Computed values

We ran HSE06 on a F–vacancy defect pair (F_O–V_In) in bixbyite In2O3 (space group Ia-3) and found that its binding energy (positive if they attract) (F_O(+1) + v_In(-3) → F_O–v_In(-2)) is 1.68 eV. When a N–Cu defect pair (N_O–Cu_i) in monoclinic HfO2 (space group P21/c) is calculated with HSE06 (remark: the host may rearrange around N_O–Cu_i(-2)), the binding energy (positive if they attract) (N_O(-1) + Cu_i(-1) → N_O–Cu_i(-2)) is 0.11 eV. We ran PBE0 on a C–Zr defect pair (C_N–Zr_Al) in AlN (remark: C_N–Zr_Al(+4) may not be converged) and found that its binding energy (positive if they attract) (C_N(+3) + Zr_Al(+1) → C_N–Zr_Al(+4)) is -0.59 eV. We ran PBE0 on an Al–H defect pair (Al_Si–H_i) in α-quartz SiO2 (remark: Al_Si–H_i(-2) is lower with its parts further apart) and found that its binding energy (positive if they attract) (Al_Si(-1) + H_i(-1) → Al_Si–H_i(-2)) is -1.08 eV. When a F–Ti defect pair (F_O–Ti_Hf) in ordered Hf0.5Zr0.5O2 (space group Pc) (ordered alloy) is calculated with r2SCAN, the binding energy (positive if they attract) (F_O(+1) + Ti_Hf(+1) → F_O–Ti_Hf(+2)) is 0.12 eV, the binding energy (positive if they attract) (F_O(+1) + Ti_Hf(0) → F_O–Ti_Hf(+1)) is 0.17 eV, the binding energy (positive if they attract) (F_O(+1) + Ti_Hf(-1) → F_O–Ti_Hf(0)) is 0.48 eV and the binding energy (positive if they attract) (F_O(+1) + Ti_Hf(-2) → F_O–Ti_Hf(-1)) is 0.73 eV. We ran HSE06 on K on Sn's site next to a vacancy of O in α-SnO (space group P4/nmm) and found that its binding energy (positive if they attract) (Fermi level at the valence band's top) is 0.73 eV, its binding energy (positive if they attract) (Fermi level at mid-gap) is 0.67 eV and its binding energy (positive if they attract) (between neutral defects) is 0.67 eV. We ran HSE06 on N on O's site next to Y on Ti's site in anatase TiO2 (space group I41/amd) (remark: N_O–Y_Ti(+6) may not be converged; the host may rearrange around N_O–Y_Ti(+6); the host may rearrange around N_O(+7); N_O(+7) may not be converged; the host may rearrange around Y_Ti(+1)) and found that its binding energy (positive if they attract) (Fermi level at the host's own trapped hole's level) is -0.88 eV. We ran PBE0 on a C–Y defect pair (C_Al–Y_Al) in alpha-Al2O3 (remark: the host may rearrange around C_Al–Y_Al(+3)) and found that its binding energy (positive if they attract) (C_Al(+2) + Y_Al(+1) → C_Al–Y_Al(+3)) is 0.48 eV. When a Si–Si defect pair (Si_Hf–Si_Hf) in zircon-type HfSiO4 is calculated with HSE06 (remark: Si_Hf–Si_Hf(+4) may not be converged; the host may rearrange around Si_Hf(+2)), the binding energy (positive if they attract) (Fermi level at the valence band's top) is 1.30 eV. We ran HSE06 on a La–La defect pair (La_Ca–La_Ca) in fluorite CaF2 (remark: the host may rearrange around La_Ca–La_Ca(-2); the host may rearrange around La_Ca(-1)) and found that its binding energy (positive if they attract) (La_Ca(-1) + La_Ca(-1) → La_Ca–La_Ca(-2)) is 0.63 eV. When Ga on Ge's site next to S on Ge's site in diamond-cubic Ge (space group Fd-3m) is calculated with r2SCAN, the binding energy (positive if they attract) (Ga_Ge(-1) + S_Ge(+2) → Ga_Ge–S_Ge(+1)) is 1.00 eV. We ran HSE06 on Ga on Zr's site next to La on Zr's site in monoclinic ZrO2 (space group P21/c) (remark: the host may rearrange around Ga_Zr–La_Zr(+1); a lower state of Ga_Zr–La_Zr(+1) may be missing; the host may rearrange around Ga_Zr(+2); the host may rearrange around La_Zr(+2)) and found that its binding energy (positive if they attract) (Fermi level at the host's own trapped hole's level) is 1.54 eV. We ran HSE06 on a F–vacancy defect pair (F_O–V_Ga) in β-Ga2O3 (space group C2/m) (remark: the host may rearrange around v_Ga(-2); v_Ga can rearrange into a lower defect) and found that its binding energy (positive if they attract) (Fermi level at mid-gap) is 2.08 eV. We ran r2SCAN on a Hf–P defect pair (Hf_Ge–P_Ge) in quartz-type GeO2 and found that its binding energy (positive if they attract) (Hf_Ge(0) + P_Ge(+1) → Hf_Ge–P_Ge(+1)) is 0.35 eV. We ran HSE06 on Zn on In's site next to Zn on In's site in zinc-blende InP (space group F-43m) and found that its binding energy (positive if they attract) (Fermi level at mid-gap) is -0.31 eV and its binding energy (positive if they attract) (Fermi level at the conduction band's bottom) is -0.31 eV. We ran HSE06 on a C–S defect pair (C_Ga–S_N) in GaN and found that its binding energy (positive if they attract) (Fermi level at the valence band's top) is 0.33 eV and its binding energy (positive if they attract) (Fermi level at mid-gap) is 0.49 eV.